First-principles data

When TiMo2B4 (titanium molybdenum boride) in Immm, #71 is calculated with rMS-RPBEl, the conventional cell volume (14 atoms) is 134.1 Å³ and the volume per atom is 9.578 Å³.
When Mg2ZrCrN4 (magnesium zirconium chromium nitride) in P2/m, #10 is calculated with PET-OMat-S (machine-learned potential), the conventional cell volume (Z = 1) is 83.56 Å³.